First-principles data

crystal	symmetry	system	theory	result
BaSrLaTaO6	R3	-	PBEsol	static relative permittivity 34
Ca2Pd2Ge	Fdd2	holes	HSE06 with spin–orbit coupling	S (900 K, doping 1e+18 cm⁻³) -5 μV K⁻¹; S (900 K, doping 1e+19 cm⁻³) -4 μV K⁻¹; S (900 K, doping 1e+20 cm⁻³) 4 μV K⁻¹; S (900 K, doping 1e+21 cm⁻³) 50 μV K⁻¹
Zr₂NiRh	#11	-	r²SCAN	C46 -3.1 GPa
TlRhO2	P21/m	-	r2SCAN+rVV10	electron m* (∥ b) 0.18 m0; electron effective mass along [100] 0.43 m0; me*[001] 1.9 m0
Bi₃Te₂Se	#164	-	r2SCAN+rVV10	N_6s(EF) of Bi in states/(eV·Bi atom) 0.004; N_6p(EF) of Bi in states/(eV·Bi atom) 0.052; N_5s(EF) of Te in states/(eV·Te atom) 0.007; N_5p(EF) of Te in states/(eV·Te atom) 0.013; N_4p(EF) of Se in states/(eV·Se atom) 0.007
Ga2Se2Te	I41md	+0.75% biaxial strain in the (001) plane	HSE06	theoretical smallest valence-to-conduction band gap at the same k-point 2.668 eV; hole effective mass mh* harmonically averaged over directions 0.512 m0; strain energy Es 0.480 meV per atom; average in-plane stress (tensile positive) 0.459 GPa
Pb₂La₂ZnW₂O₁₂	#148	-	HSE06	volume 13 Å³/atom
TiNi2Si2	P4/mbm	-	PBEsol	average DOS within approximately ±0.2 eV of the Fermi level 0.610 states/eV per atom; spin polarization around the Fermi energy 0.17 %; Hill-averaged shear modulus GH 72.65 GPa; modulus of elasticity (Hill average) 193.0 GPa; second-order elastic constant C11 334.4 GPa; second-order elastic constant C12 139.2 GPa